{"compound": "AuCa₂Sr", "space_group": "P4mm", "system": "(110) surface plane, t_film = 5.3 Å", "method": "LDA", "density of states N(E) averaged over approximately EF ± 0.2 eV [states/eV per atom]": 0.817}
{"compound": "BaCu2O3", "space_group": "Cmmm", "system": "+1% biaxial strain in the (001) plane, other dimensions held", "method": "PBEsol", "density of states N(E) averaged over approximately EF ± 0.2 eV [states/eV per atom]": 0.311, "ΔE vs. the undeformed cell [meV per atom]": 2.594, "mean in-plane normal stress in the tension-positive convention [GPa]": 3.452}